First-principles data

Crystal & Space group & Method & Result \\
\hline
intermetallic CaYPd$_{2}$ & No. 123 & r2SCAN meta-GGA & elastic constant (C11) 120 GPa; elastic constant (C12) 58.8 GPa; elastic constant (C13) 57.1 GPa; elastic constant (C33) 122 GPa; elastic constant (C44) 29.0 GPa; elastic constant (C66) 33.7 GPa \\
C18H30O2 & P-1 & r2SCAN+rVV10 & elastic constant (C44) 4.5 GPa; elastic constant (C55) 9.7 GPa; elastic constant (C66) 8.2 GPa; elastic constant (C14) -0.3 GPa; elastic constant (C15) 0.8 GPa; elastic constant (C16) -0.7 GPa \\
C10H12O4N2 & P-1 & r2SCAN+rVV10 & elastic constant (C11) 34.7 GPa; elastic constant (C12) 6.6 GPa; elastic constant (C13) 10.1 GPa; elastic constant (C22) 80.4 GPa; elastic constant (C23) 39.5 GPa; elastic constant (C33) 31.9 GPa \\
PtGeS & Pca21 & r2SCAN meta-GGA & elastic constant (C44) 70.5 GPa; elastic constant (C55) 69.7 GPa; elastic constant (C66) 71.5 GPa \\
iridium tin germanide IrSnGe & No. 216 & r2SCAN meta-GGA & elastic constant (C11) 180 GPa; elastic constant (C12) 119 GPa; elastic constant (C44) 22.2 GPa \\
intermetallic MnFeIrGa & No. 216 & r2SCAN meta-GGA & elastic constant (C11) 199 GPa; elastic constant (C12) 149 GPa; elastic constant (C44) 132 GPa \\
C$_{8}$H$_{9}$BrF$_{3}$NO & No. 1 & r2SCAN+rVV10 & elastic constant (C24) -0.3 GPa; elastic constant (C25) 0.2 GPa; elastic constant (C26) -0.7 GPa; elastic constant (C34) -1.6 GPa; elastic constant (C35) 0.1 GPa; elastic constant (C36) 0.1 GPa \\
bismuth antimonide BiSb$_{5}$ & No. 9 & r2SCAN+rVV10 & elastic constant (C46) 18.8 GPa \\